{"formula": "8H perovskite Ru3Ba4NaO12", "xc": "DFT (r2SCAN)", "vibrational entropy at 50 K [J/(mol K)]": 46, "vibrational entropy at 100 K [J/(mol K)]": 146, "vibrational entropy at 200 K [J/(mol K)]": 334, "vibrational entropy at 298 K [J/(mol K)]": 482, "vibrational entropy at 600 K [J/(mol K)]": 792, "vibrational entropy at 1000 K [J/(mol K)]": 1036}
{"formula": "orthorhombic CaIn2S4 (calcium indium sulfide)", "sg": "Cccm", "xc": "DFT (r2SCAN)", "vibrational entropy at 50 K [J/(mol K)]": 30.1, "vibrational entropy at 100 K [J/(mol K)]": 83.3, "vibrational entropy at 200 K [J/(mol K)]": 170.8, "vibrational entropy at 298 K [J/(mol K)]": 232.4, "vibrational entropy at 600 K [J/(mol K)]": 349.3, "vibrational entropy at 1000 K [J/(mol K)]": 437.5}
{"formula": "monoclinic Li5GaS4 (lithium gallium sulfide)", "sg": "P2_1/m", "xc": "DFT (r2SCAN)", "vibrational entropy at 50 K [J/(mol K)]": 16, "vibrational entropy at 100 K [J/(mol K)]": 63, "vibrational entropy at 200 K [J/(mol K)]": 165, "vibrational entropy at 298 K [J/(mol K)]": 246, "vibrational entropy at 600 K [J/(mol K)]": 407, "vibrational entropy at 1000 K [J/(mol K)]": 532}
{"formula": "tetragonal Cu4La3P4O2", "sg": "I4/mmm", "xc": "DFT (r2SCAN)", "vibrational entropy at 50 K [J/(mol K)]": 44, "vibrational entropy at 100 K [J/(mol K)]": 136, "vibrational entropy at 200 K [J/(mol K)]": 294, "vibrational entropy at 298 K [J/(mol K)]": 406, "vibrational entropy at 600 K [J/(mol K)]": 621, "vibrational entropy at 1000 K [J/(mol K)]": 784}
{"formula": "monoclinic Sr2HoMoO6 (strontium holmium molybdenum oxide)", "sg": "P2_1/c", "xc": "r2SCAN+U", "vibrational entropy at 50 K [J/(mol K)]": 19, "vibrational entropy at 100 K [J/(mol K)]": 68, "vibrational entropy at 200 K [J/(mol K)]": 164, "vibrational entropy at 298 K [J/(mol K)]": 240, "vibrational entropy at 600 K [J/(mol K)]": 395, "vibrational entropy at 1000 K [J/(mol K)]": 518}
{"formula": "CdZn4S5", "sg": "P3m1", "xc": "DFT (r2SCAN)", "vibrational entropy at 50 K [J/(mol K)]": 38, "vibrational entropy at 100 K [J/(mol K)]": 105, "vibrational entropy at 200 K [J/(mol K)]": 224, "vibrational entropy at 298 K [J/(mol K)]": 311, "vibrational entropy at 600 K [J/(mol K)]": 476, "vibrational entropy at 1000 K [J/(mol K)]": 602}
{"formula": "orthorhombic AgF3 (silver fluoride)", "sg": "Pnma", "xc": "DFT (r2SCAN)", "vibrational entropy at 50 K [J/(mol K)]": 10.4, "vibrational entropy at 100 K [J/(mol K)]": 34.4, "vibrational entropy at 200 K [J/(mol K)]": 78.4, "vibrational entropy at 298 K [J/(mol K)]": 111.2, "vibrational entropy at 600 K [J/(mol K)]": 175.6, "vibrational entropy at 1000 K [J/(mol K)]": 225.6}
{"formula": "rhombohedral Ca3ZnMnO6 (calcium zinc manganese oxide)", "sg": "R-3c", "xc": "r2SCAN+U", "vibrational entropy at 50 K [J/(mol K)]": 9, "vibrational entropy at 100 K [J/(mol K)]": 45, "vibrational entropy at 200 K [J/(mol K)]": 136, "vibrational entropy at 298 K [J/(mol K)]": 217, "vibrational entropy at 600 K [J/(mol K)]": 385, "vibrational entropy at 1000 K [J/(mol K)]": 520}
{"formula": "orthorhombic ZnCu2GeTe2S2", "sg": "Fmm2", "xc": "DFT (r2SCAN)", "vibrational entropy at 50 K [J/(mol K)]": 40.0, "vibrational entropy at 100 K [J/(mol K)]": 108.0, "vibrational entropy at 200 K [J/(mol K)]": 215.2, "vibrational entropy at 298 K [J/(mol K)]": 288.0, "vibrational entropy at 600 K [J/(mol K)]": 422.4, "vibrational entropy at 1000 K [J/(mol K)]": 524.0}
{"formula": "tetragonal BiAlRuO6 (bismuth aluminum ruthenium oxide)", "sg": "P4_2nm", "xc": "DFT (r2SCAN)", "vibrational entropy at 50 K [J/(mol K)]": 7.2, "vibrational entropy at 100 K [J/(mol K)]": 30.6, "vibrational entropy at 200 K [J/(mol K)]": 91.8, "vibrational entropy at 298 K [J/(mol K)]": 149.4, "vibrational entropy at 600 K [J/(mol K)]": 281.7, "vibrational entropy at 1000 K [J/(mol K)]": 390.6}
{"formula": "triclinic SrAuF6 (strontium gold fluoride)", "sg": "P-1", "xc": "DFT (r2SCAN)", "vibrational entropy at 50 K [J/(mol K)]": 24.8, "vibrational entropy at 100 K [J/(mol K)]": 72.0, "vibrational entropy at 200 K [J/(mol K)]": 156.8, "vibrational entropy at 298 K [J/(mol K)]": 221.6, "vibrational entropy at 600 K [J/(mol K)]": 349.6, "vibrational entropy at 1000 K [J/(mol K)]": 448.8}
{"formula": "tetragonal Ag3Hg2In3Te8 (silver mercury indium telluride)", "sg": "P-4", "xc": "r2SCAN+rVV10", "vibrational entropy at 50 K [J/(mol K)]": 194, "vibrational entropy at 100 K [J/(mol K)]": 387, "vibrational entropy at 200 K [J/(mol K)]": 635, "vibrational entropy at 298 K [J/(mol K)]": 789, "vibrational entropy at 600 K [J/(mol K)]": 1066, "vibrational entropy at 1000 K [J/(mol K)]": 1269}